{"compound": "C14H8Se2", "space_group": "P21/c", "system": "pressurized to 3 GPa", "method": "HSE06+D3", "longest distance from Se to its first shell of neighbours [Å]": 1.863, "change in volume [%]": -16.10}
{"compound": "C10H6Se2", "space_group": "P-1", "method": "HSE06+D3", "longest distance from Se to its first shell of neighbours [Å]": 1.880}